- tetragonal Ru2TaSi [P4/mmm], on the lattice of WRu2Si: HSE computed energy band gap 0.00 eV